Calculated properties

Task: estimate the r2SCAN+rVV10 result for triclinic SnOS (P-1).
Answer: unit cell volume (72 atoms) 1261 Å³

Q: What does rev-vdW-DF2 give for tetragonal WSbBi (I4/mmm)?
A: The unit cell volume (Z = 4) is 306.5 Å³ and the volume per atom is 25.54 Å³.